Calculated properties

According to r2SCAN, La3NiGeS7 (P1, triclinic) has an elastic constant (C44) of 31.2 GPa, an elastic constant (C55) of 30.3 GPa, an elastic constant (C66) of 30.5 GPa, an elastic constant (C14) of 0.1 GPa, an elastic constant (C15) of -0.1 GPa and an elastic constant (C16) of -0.3 GPa.

At the r2SCAN level, Sr2Pd3Cu (R-3m, rhombohedral) shows an elastic constant (C11) of 135 GPa, an elastic constant (C12) of 61.3 GPa, an elastic constant (C13) of 54.6 GPa, an elastic constant (C33) of 143 GPa, an elastic constant (C44) of 26.3 GPa and an elastic constant (C14) of 4.4 GPa.

At the r2SCAN level, SrMg2Zn2In2 (R-3m, rhombohedral) shows an elastic constant (C11) of 107 GPa, an elastic constant (C12) of 30.6 GPa, an elastic constant (C13) of 14.5 GPa, an elastic constant (C33) of 74.6 GPa, an elastic constant (C44) of 27.4 GPa and an elastic constant (C14) of 3.5 GPa.

According to r2SCAN, ordered BeGe0.5Si0.5P2 (I-4, tetragonal) has an elastic constant (C11) of 168 GPa, an elastic constant (C12) of 57.6 GPa, an elastic constant (C13) of 58.7 GPa, an elastic constant (C33) of 172 GPa, an elastic constant (C44) of 88.6 GPa and an elastic constant (C66) of 88.0 GPa.

According to r2SCAN+U, Zn2FeSbO6 (R3, rhombohedral) has an elastic constant (C11) of 342 GPa, an elastic constant (C12) of 163 GPa, an elastic constant (C13) of 128 GPa, an elastic constant (C33) of 281 GPa, an elastic constant (C44) of 75.1 GPa and an elastic constant (C14) of 3.2 GPa.

At the r2SCAN level, Ti2Pd3 (C2/m, monoclinic) shows an elastic constant (C11) of 224 GPa, an elastic constant (C12) of 141 GPa, an elastic constant (C13) of 124 GPa, an elastic constant (C22) of 194 GPa, an elastic constant (C23) of 165 GPa and an elastic constant (C33) of 241 GPa.

According to r2SCAN+rVV10, Ba2Se3 (C2/m, monoclinic) has an elastic constant (C11) of 65.4 GPa, an elastic constant (C12) of 16.4 GPa, an elastic constant (C13) of 36.5 GPa, an elastic constant (C22) of 85.9 GPa, an elastic constant (C23) of 10.5 GPa and an elastic constant (C33) of 72.5 GPa.

At the r2SCAN level, Mg2Ag2Ga (C2/m, monoclinic) shows an elastic constant (C44) of 31.2 GPa, an elastic constant (C55) of 46.0 GPa, an elastic constant (C66) of 14.9 GPa, an elastic constant (C15) of -1.0 GPa, an elastic constant (C25) of -0.7 GPa and an elastic constant (C35) of 4.6 GPa.

At the r2SCAN+rVV10 level, C7H8MnN4O3 (P-1, triclinic) shows an elastic constant (C11) of 36.7 GPa, an elastic constant (C12) of 16.4 GPa, an elastic constant (C13) of 23.6 GPa, an elastic constant (C22) of 52.4 GPa, an elastic constant (C23) of 22.4 GPa and an elastic constant (C33) of 83.5 GPa.

At the r2SCAN+U level, KFeCl3 (Pnma, orthorhombic) shows an elastic constant (C44) of 15.4 GPa, an elastic constant (C55) of 12.8 GPa and an elastic constant (C66) of 19.8 GPa.

According to r2SCAN, VCrRhPt (I-4m2, tetragonal) has an elastic constant (C11) of 274 GPa, an elastic constant (C12) of 160 GPa, an elastic constant (C13) of 145 GPa, an elastic constant (C33) of 355 GPa, an elastic constant (C44) of 147 GPa and an elastic constant (C66) of 169 GPa.

According to r2SCAN, BaMg5Cu2 (Immm, orthorhombic) has an elastic constant (C44) of 15.2 GPa, an elastic constant (C55) of 17.0 GPa and an elastic constant (C66) of 29.5 GPa.

At the r2SCAN level, Ca2CuAl (Amm2, orthorhombic) shows an elastic constant (C44) of 25.7 GPa, an elastic constant (C55) of 12.5 GPa and an elastic constant (C66) of 22.4 GPa.

At the r2SCAN level, Cu2RhSn (P4/mmm) shows an elastic constant (C11) of 228 GPa, an elastic constant (C12) of 154 GPa, an elastic constant (C13) of 130 GPa, an elastic constant (C33) of 202 GPa, an elastic constant (C44) of 70.4 GPa and an elastic constant (C66) of 83.3 GPa.

According to r2SCAN+rVV10, La4B4Br5 (C2/m, monoclinic) has an elastic constant (C46) of 6.4 GPa.

At the r2SCAN level, SrLaPd2Ge4 (Amm2) shows an elastic constant (C11) of 127 GPa, an elastic constant (C12) of 52.6 GPa, an elastic constant (C13) of 80.9 GPa, an elastic constant (C22) of 116 GPa, an elastic constant (C23) of 60.7 GPa and an elastic constant (C33) of 136 GPa.

At the r2SCAN level, Sr2AgBiO6 (P21/c) shows an elastic constant (C46) of 17.6 GPa.

At the r2SCAN+rVV10 level, ordered Ba0.25Sr0.25Ca0.5Se (P2/m, monoclinic) shows an elastic constant (C46) of 10.8 GPa.

At the r2SCAN level, CaCu2GaF8 (C2/m, monoclinic) shows an elastic constant (C11) of 132 GPa, an elastic constant (C12) of 33.8 GPa, an elastic constant (C13) of 49.0 GPa, an elastic constant (C22) of 106 GPa, an elastic constant (C23) of 67.6 GPa and an elastic constant (C33) of 148 GPa.

At the r2SCAN+rVV10 and r2SCAN level, AgC12N2H8Cl (C2) shows an elastic constant (C44) of 4.7 GPa, an elastic constant (C55) of 7.0 GPa, an elastic constant (C66) of 6.9 GPa, an elastic constant (C15) of -8.9 GPa, an elastic constant (C25) of -2.8 GPa and an elastic constant (C35) of -0.8 GPa.

At the r2SCAN+rVV10 level, CsOH·3H2O (P2_1/c, monoclinic) shows an elastic constant (C44) of 8.2 GPa, an elastic constant (C55) of 7.1 GPa, an elastic constant (C66) of 3.8 GPa, an elastic constant (C15) of -0.4 GPa, an elastic constant (C25) of -1.0 GPa and an elastic constant (C35) of 1.1 GPa.

According to r2SCAN, Hf6CoP2 (P-62m) has an elastic constant (C11) of 265 GPa, an elastic constant (C12) of 97.9 GPa, an elastic constant (C13) of 99.8 GPa, an elastic constant (C33) of 245 GPa and an elastic constant (C44) of 111 GPa.

At the r2SCAN level, UB2C (Pmma, orthorhombic) shows an elastic constant (C11) of 378 GPa, an elastic constant (C12) of 103 GPa, an elastic constant (C13) of 52.7 GPa, an elastic constant (C22) of 339 GPa, an elastic constant (C23) of 51.2 GPa and an elastic constant (C33) of 528 GPa.

At the r2SCAN level, BaIrAl2 (Cmcm, orthorhombic) shows an elastic constant (C44) of 24.9 GPa, an elastic constant (C55) of 62.4 GPa and an elastic constant (C66) of 16.4 GPa.